| formula | space group | functional | result |
|---|---|---|---|
| K2PtTe3O12 | R-3m, No. 166 | DFT-r2SCAN | number of electrons in occupied 5p states per Te atom 1.2; occupied Te 5p band centre relative to the VBM -6.67 eV; number of electrons in occupied 2p states per O atom 5.0; occupied O 2p band centre relative to the VBM -3.42 eV |
| MgV2Co3Sb3 | Cc | DFT-r2SCAN | number of electrons in occupied 3d states per V atom 3.9; occupied V 3d band centre relative to the VBM -1.64 eV; number of electrons in occupied 3d states per Co atom 8.1; occupied Co 3d band centre relative to the VBM -1.64 eV; number of electrons in occupied 5s states per Sb atom 1.6; occupied Sb 5s band centre relative to the VBM -10.08 eV |
| Cs4NaPu3O12 | I4/m, No. 87 | r2SCAN+U | number of electrons in occupied 5p states per Cs atom 5.9; occupied Cs 5p band centre relative to the VBM -6.45 eV; number of electrons in occupied 6d states per Pu atom 1.6; occupied Pu 6d band centre relative to the VBM -3.58 eV; number of electrons in occupied 5f states per Pu atom 4.8; occupied Pu 5f band centre relative to the VBM -2.07 eV |
| Sr3SnAs4 | Pnma | r2SCAN+rVV10 | number of electrons in occupied 5s states per Sn atom 1.3; occupied Sn 5s band centre relative to the VBM -8.20 eV; number of electrons in occupied 5p states per Sn atom 2.4; number of electrons in occupied 4s states per As atom 1.7; occupied As 4s band centre relative to the VBM -10.25 eV; number of electrons in occupied 4p states per As atom 4.2 |
| C6H16B10 | P-1 | r2SCAN+rVV10 | number of electrons in occupied 2p states per C atom 3.1; occupied C 2p band centre relative to the VBM -5.26 eV; number of electrons in occupied 1s states per H atom 0.8; occupied H 1s band centre relative to the VBM -3.81 eV; number of electrons in occupied 2p states per B atom 2.3; occupied B 2p band centre relative to the VBM -3.82 eV |
| α-europium(II) metaborate | - | DFT-r2SCAN | number of electrons in occupied 5d states per Eu atom 0.7; occupied Eu 5d band centre relative to the VBM -7.32 eV; number of electrons in occupied 4f states per Eu atom 7.0; occupied Eu 4f band centre relative to the VBM -0.13 eV; number of electrons in occupied 2p states per B atom 0.8; occupied B 2p band centre relative to the VBM -8.91 eV |
| La2Au4InSn3 | P-4m2 | DFT-r2SCAN | number of electrons in occupied 5s states per In atom 1.3; normalized first moment of the occupied In 5s projected density of states about EF -5.81 eV; number of electrons in occupied 5p states per In atom 2.2; normalized first moment of the occupied In 5p projected density of states about EF -3.37 eV; number of electrons in occupied 5s states per Sn atom 1.5; normalized first moment of the occupied Sn 5s projected density of states about EF -7.83 eV |
| Ba3Ag2Au3 | Cmcm, No. 63 | DFT-r2SCAN | number of electrons in occupied 5p states per Ba atom 6.0; normalized first moment of the occupied Ba 5p projected density of states about EF -14.18 eV; number of electrons in occupied 4d states per Ag atom 9.9; normalized first moment of the occupied Ag 4d projected density of states about EF -4.98 eV; number of electrons in occupied 5d states per Au atom 9.8; normalized first moment of the occupied Au 5d projected density of states about EF -4.43 eV |
| Ir5Zn2GeB2 | P4/mbm, No. 127 | DFT-r2SCAN | number of electrons in occupied 4p states per Ge atom 2.9; normalized first moment of the occupied Ge 4p projected density of states about EF -5.58 eV; number of electrons in occupied 2p states per B atom 2.6; normalized first moment of the occupied B 2p projected density of states about EF -5.93 eV |
| TiTaBi | P4/nmm, No. 129 | r2SCAN+rVV10 | number of electrons in occupied 3d states per Ti atom 2.8; normalized first moment of the occupied Ti 3d projected density of states about EF -1.35 eV; number of electrons in occupied 5d states per Ta atom 4.1; normalized first moment of the occupied Ta 5d projected density of states about EF -1.62 eV; number of electrons in occupied 6s states per Bi atom 1.8; normalized first moment of the occupied Bi 6s projected density of states about EF -10.79 eV |
| Ti4AsN3 | P63/mmc | DFT-r2SCAN | number of electrons in occupied 3d states per Ti atom 2.6; normalized first moment of the occupied Ti 3d projected density of states about EF -3.40 eV; number of electrons in occupied 4s states per As atom 1.6; normalized first moment of the occupied As 4s projected density of states about EF -11.86 eV; number of electrons in occupied 4p states per As atom 3.6; normalized first moment of the occupied As 4p projected density of states about EF -3.92 eV |
| La2Rh3CuSn4 | P-4m2, No. 115 | DFT-r2SCAN | number of electrons in occupied 5d states per La atom 2.1; normalized first moment of the occupied La 5d projected density of states about EF -2.24 eV; number of electrons in occupied 4f states per La atom 0.2; normalized first moment of the occupied La 4f projected density of states about EF -1.60 eV; number of electrons in occupied 4d states per Rh atom 8.5; normalized first moment of the occupied Rh 4d projected density of states about EF -2.30 eV |